- Ni2Ga3 (space group P-3m1): DFT-r2SCAN shear modulus μ 77 GPa, Young's modulus 196 GPa
- δ-GaSe (space group P63mc), freestanding sheet, 1L: PET-OMat-S+D3(BJ) (machine-learned potential) cleavage energy 0.29 J m-2
- NbRh (space group P4/mmm): isotropic Eliashberg theory in PBEsol Tc (isotropic Migdal–Eliashberg) 5.3 K; vs expt.: superconducting temperature 3.76 K (L1_0)
- K3Sb (space group Fm-3m), at 2 GPa: PBE+D3 lowest zone-center optical phonon frequency (negative if imaginary) 78.98 cm^-1
- rutile VO2(100) surface (space group P42/mnm), 6.8 Å thin film: DFT-PBEsol mean distance to the closest neighbouring atom 1.825 angstrom, slab thickness d between the centres of the outermost atoms 6.474 angstrom, min. internuclear distance 1.773 angstrom
- CdZn5O6 (space group Cm), (100) in-plane biaxial strain of +2.4%, no out-of-plane cell relaxation: AM05 effective mass of electrons 0.12 m_e
- Pb (space group Fm-3m): DFT-PBE (remark: doubtful) electronic DOS in a window of about ±0.4 eV centered on the Fermi energy 0.507 states/eV per atom
- CsY(CO3)2 (space group R-3m): DD-r²SCANH with spin-orbit coupling DD-r2SCANH minimum direct gap minus fundamental gap 0.01 eV
- GaI3Cl6 (space group R-3): rev-vdW-DF2 formation energy -0.59 eV atom⁻¹
- NiAs-type AlAs (space group P63/mmc): anisotropic Eliashberg theory in PBEsol superconducting transition temperature from anisotropic Eliashberg theory 0.5 K
- ordered In0.5Ga0.5N (space group I-42d): DFT-PBE V/N 13.8 Å³/atom
- Ag2S (space group Cmcm): r²SCAN+rVV10 density ρ 7.09 g/cm³, energy above the lowest-energy combination of other phases -46 meV/atom, cohesive energy 3.25 eV atom⁻¹; vs expt.: Ag2S (P21/c): cohesive energy 3.03 eV per atom (heats of formation); Ag2S (acanthite, P21/c): density 7.3 g/cm³ (specific gravity)